DFT results

Q: What does r2SCAN meta-GGA give for Ca₃Ni₄Ge₄ [Immm, #71]?
A: The reflectivity for light of wavelength 450 nm is 47 %, the reflectivity for light of wavelength 550 nm is 52 %, the reflectivity for light of wavelength 633 nm is 58 % and the reflectivity for light of wavelength 650 nm is 58 %.

Q: What does HSE06+SOC give for InAl₂Sb₃ [Cc, #9]?
A: The intrinsic conductivity per unit relaxation time (σ/τ) along the best-conducting principal axis at T = 900 K is 0.0023 ×10¹⁸ per Ω m s, the intrinsic conductivity per relaxation time σ/τ at 900 K along the second most conductive axis is 0.0021 ×10¹⁸ per Ω m s and the undoped electrical conductivity over relaxation time along the third principal axis at 900 K is 0.0020 ×10¹⁸ per Ω m s.